DFT results

With r2SCAN, we obtain for the (100) surface of Ti5Nb5Ge6 [Amm2] (remark: on the first side of (100), with the saddle 0.56 eV below the gas) a r2SCAN E$_{act}$ for surface dissociation of NH$_{3}$ (gas-phase initial state) of 0.00 eV.